With r2SCAN, we obtain for Au3In2 with 6/12 substitution of Au atoms by Pt a relative volume of formation of -1.71 %, a heat of formation of -0.391 eV/atom and an E(compound) − E(competing phases) of 0.028 eV/atom.